DFT-r2SCAN predicts that GdCo2Be2 [I4/mmm] has a total spin moment of 5.29 μB/formula unit.

rev-vdW-DF2 gives Bi<sub>4</sub>PoTe<sub>4</sub>Se [C2/m] a total spin moment of 0.00 μB/formula unit.

PBE0 predicts that full-Heusler VRu<sub>2</sub>Si (remark: in its own antiferromagnetic order) has a total spin moment of 0.00 μB/formula unit.

DFT-PBE gives V<sub>5</sub>B<sub>4</sub>S<sub>4</sub> [P2/m] a total spin moment of 0.00 μB/formula unit.

r²SCAN+rVV10 predicts that Au<sub>2</sub>BaSbSe<sub>4</sub> [I222] has a total spin moment of 0.86 μB/formula unit.

DFT-r2SCAN gives Cr<sub>2</sub>LiNaO<sub>4</sub> [P2] a total spin moment of 0.00 μB/formula unit.

DFT-PBE gives CdMnO2 [R-3m] (remark: not the ground state) a total spin moment of 4.96 μB/formula unit.

r²SCAN+U+rVV10 gives CrCs<sub>2</sub>F<sub>4</sub> [P2<sub>1</sub>/c] (remark: the magnetic order is undecided) a total spin moment of 0.00 μB/formula unit.

r²SCAN+rVV10 predicts that Li<sub>7</sub>N<sub>2</sub>Br [R-3m] has a total spin moment of 0.00 μB/formula unit.

HSE12 gives In<sub>5</sub>AlFe<sub>4</sub>Mn<sub>2</sub> [I4/mmm] (remark: doubtful: it relaxed to a cell whose proportions differ from the given one's by over 8%; another spin order may be lower) a total spin moment of 20.58 μB/formula unit.

r²SCAN+rVV10 predicts that ThPd<sub>3</sub>Se<sub>4</sub> [P4<sub>2</sub>/mmc] has a total spin moment of 0.00 μB/formula unit.

DFT-PBE predicts that Fe<sub>16</sub>V<sub>6</sub>Si<sub>7</sub> [Fm-3m] (remark: another spin order may be lower) has a total spin moment of 13.89 μB/formula unit.